First-principles data

r2SCAN+U+rVV10 predicts that CrWF7 (space group P-1, #2) has a net magnetic moment of 0.00 μB/formula unit.
DFT-r2SCAN predicts that Ba3Ti14N21 (space group P3, #143) has a net magnetic moment of 0.00 μB/formula unit.
DFT-r2SCAN gives AgEuSeF (space group P4/nmm, #129) a net magnetic moment of 6.99 μB/formula unit.
r2SCAN+D4 gives S3O4Br6 (space group C2, #5) a net magnetic moment of 0.00 μB/formula unit.
DFT-r2SCAN gives Nb3Co2Rh4B6 (space group P1, #1) (remark: the magnetic order is undecided) a net magnetic moment of 0.14 μB/formula unit.
DFT-PBE predicts that CrTiO3F (space group Cc) has a net magnetic moment of 0.00 μB/formula unit.
r2SCAN+rVV10 gives BaScAlTe4 (space group I-4) a net magnetic moment of 0.00 μB/formula unit.
AM05+SOC gives MgLa2CrO6 (space group R-3, #148) (remark: another spin order may be lower) a net magnetic moment of 2.00 μB/formula unit.
vdW-DF-cx gives 1T-NiTe2 (space group P-3m1, #164) a net magnetic moment of 0.00 μB/formula unit.
DFT-r2SCAN gives Mn2Au3 (space group P4132, #213) a net magnetic moment of 0.00 μB/formula unit.
DFT-r2SCAN predicts that La3Nb2Ge2 (space group Pbcm) has a net magnetic moment of 0.00 μB/formula unit.
DFT-PBEsol predicts that Ir2Co8CuNi (space group C2) (remark: another spin order may be lower) has a net magnetic moment of 14.46 μB/formula unit.